Simulation summary

Q: What does HSE06 give for interstitial Ga in CuPt-ordered InGaP2 (space group R3m) (remark: further charges may be stable)?
A: The ε(3+/2+) − Ev is 0.45 eV, the Ec − ε(3+/2+) is 1.04 eV, the ε(2+/1+) − Ev is 0.59 eV, the Ec − ε(2+/1+) is 0.90 eV, the ε(1+/0) − Ev is 1.47 eV and the Ec − ε(1+/0) is 0.01 eV.

Q: What does HSE06 give for a Rh-on-Sb antisite in monoclinic Sr2RhSbO6 (space group P2_1/c) (remark: further charges may be stable)?
A: The ε(0/1-) − Ev is 0.50 eV, the Ec − ε(0/1-) is 1.53 eV, the ε(1-/2-) − Ev is 1.37 eV and the Ec − ε(1-/2-) is 0.66 eV.

Task: estimate the HSE06 result for Fe substituting for Ta in tetragonal AlTaO4 (aluminum tantalum oxide) (space group I4_1md).
Answer: ε(0/1-) − Ev 0.60 eV, Ec − ε(0/1-) 3.68 eV, ε(1-/2-) − Ev 1.09 eV, Ec − ε(1-/2-) 3.18 eV, ε(2-/3-) − Ev 3.95 eV and Ec − ε(2-/3-) 0.33 eV

Q: What does r²SCAN+rVV10 with HSE06 band edges give for F substituting for S in monoclinic ordered AgAlTe1.5S0.5 (space group C2)?
A: The ε(1+/1-) − Ev is 1.05 eV and the Ec − ε(1+/1-) is 1.10 eV.

Task: estimate the DD-RSH-CAM result for K substituting for Ba in orthorhombic Ba2BiInSe5 (barium bismuth indium selenide) (space group Cmc2_1) (site 4a at 0 0.13 0.37).
Answer: ε(1+/1-) − Ev 0.34 eV and Ec − ε(1+/1-) 1.69 eV

Task: estimate the DD-RSH-CAM result for W on Sb's site in LaSbO4 (space group P21/c).
Answer: ε(1+/0) − Ev 4.52 eV and ε(0/1-) − Ev 6.08 eV

Q: What does r²SCAN+rVV10 with HSE06 band edges give for Dy on In's site in InAsS3 (space group Pnma) (remark: 4f levels left out)?
A: The ε(2+/0) − Ev is 0.23 eV and the Ec − ε(2+/0) is 1.42 eV.

Task: estimate the DD-RSH-CAM result for Si substituting for Al in CuAu-ordered CuAlS2.
Answer: ε(1+/0) − Ev 2.68 eV, Ec − ε(1+/0) 0.83 eV, ε(0/1-) − Ev 2.76 eV and Ec − ε(0/1-) 0.74 eV

Task: estimate the DD-RSH-CAM result for an O-site vacancy in orthorhombic Ba2SiO4 (space group Pnma) (site 4c at 0.49 0.25 0.58) (remark: further charges may be stable; From another starting structure this defect rearranged the whole cell, so a lower form exists, its energies are upper limits, and its levels may be wrong).
Answer: ε(0/2-) − Ev 7.28 eV and Ec − ε(0/2-) 0.93 eV

Task: estimate the r²SCAN with HSE06 band edges result for Pm substituting for Zn in LiNbO3-type ZnSnO3 (space group R3c) (remark: 4f levels left out).
Answer: ε(1+/0) − Ev 3.13 eV and Ec − ε(1+/0) 0.01 eV

Q: What does r²SCAN with HSE06 band edges give for interstitial Mo in wolframite-type MgMoO4 (remark: further charges may be stable)?
A: The ε(2+/1+) − Ev is 2.75 eV, the Ec − ε(2+/1+) is 1.20 eV, the ε(1+/0) − Ev is 3.03 eV and the Ec − ε(1+/0) is 0.92 eV.

Q: What does r²SCAN with HSE06 band edges give for interstitial H in wurtzite AlAs?
A: The ε(1+/1-) − Ev is 0.90 eV and the Ec − ε(1+/1-) is 1.49 eV.

Task: estimate the r²SCAN with HSE06 band edges result for Nb on Sn's site in CdSnF6 (space group R-3) (remark: further charges may be stable).
Answer: ε(1+/0) − Ev 5.32 eV

Q: What does HSE06 give for Cl on O's site in Lu6Ge4O17 (space group P2/c) (site 4g at 0.49 0.42 0.61)?
A: The ε(1+/1-) − Ev is 4.30 eV and the Ec − ε(1+/1-) is 1.08 eV.

Task: estimate the HSE06 result for Li substituting for Be in monoclinic ordered BeGeAs1.5P0.5 (space group C2).
Answer: ε(0/1-) − Ev 0.04 eV and Ec − ε(0/1-) 1.29 eV

Task: estimate the HSE06 result for Er substituting for Ba in tetragonal Ba2ZnF6 (barium zinc fluoride) (space group I4/mmm) (remark: 4f levels left out).
Answer: ε(1+/1-) − Ev 5.44 eV and Ec − ε(1+/1-) 1.90 eV

Q: What does PBE0 give for a Zn-site vacancy in B4 ZnO?
A: The ε(1+/0) − Ev is 0.71 eV, the ε(0/1-) − Ev is 1.11 eV and the ε(1-/2-) − Ev is 1.47 eV.

Task: estimate the HSE06 result for the F–O complex (F_O–O_i) in ordered Hf0.5Zr0.5O2 (space group Pc) (an ordered alloy) (remark: F_O–O_i(-1) has rearranged away from the named sites; the host may rearrange around F_O–O_i(-3)).
Answer: ε(1-/3-) − Ev 5.24 eV and Ec − ε(1-/3-) 0.34 eV

Task: estimate the HSE06 result for a Se-site vacancy in trigonal Sr2Zn2O2SeS (space group P3m1).
Answer: ε(2+/0) − Ev 1.61 eV, Ec − ε(2+/0) 1.49 eV, ε(0/1-) − Ev 3.08 eV and Ec − ε(0/1-) 0.01 eV

Q: What does HSE06 give for interstitial Zr in monoclinic Zr(PO4)F (space group C2/c) (remark: further charges may be stable)?
A: The ε(4+/3+) − Ev is 3.09 eV, the Ec − ε(4+/3+) is 3.05 eV, the ε(3+/2+) − Ev is 3.38 eV, the Ec − ε(3+/2+) is 2.75 eV, the ε(2+/1+) − Ev is 4.86 eV and the Ec − ε(2+/1+) is 1.28 eV.

Q: What does r²SCAN give for the F–Ga complex (F_C–Ga_Si) in 4H-SiC?
A: The ε(2+/0) − Ev is 1.19 eV.

Task: estimate the r²SCAN+rVV10 with HSE06 band edges result for Al substituting for Zn in orthorhombic ordered Mg0.5Zn0.5Se (space group Pmn2_1).
Answer: ε(1+/0) − Ev 2.97 eV and Ec − ε(1+/0) 0.04 eV

Q: What does r²SCAN with HSE06 band edges give for Si substituting for Ga in orthorhombic Ba2Ga6O11 (barium gallium oxide) (space group Pnnm) (site 8h at 0.11 0.29 0.21)?
A: The ε(1+/0) − Ev is 4.51 eV and the Ec − ε(1+/0) is 0.03 eV.

Task: estimate the HSE06 result for interstitial Te in tetragonal Li8N2Te (space group I4_1md) (remark: further charges may be stable).
Answer: ε(1-/2-) − Ev 2.23 eV and Ec − ε(1-/2-) 1.16 eV